Simulation summary

Task: estimate the HSE12 result for ordered Hf$_{0.75}$Ti$_{0.25}$RhSi in Cm (remark: doubtful: it includes the strain energy of another functional's geometry).
Answer: E − E(Pm ordering) 1.105 meV atom⁻¹